At the r²SCAN+U and HSE06 level, V2SiO4 (Pnma, no. 62) shows a static dielectric constant of 6.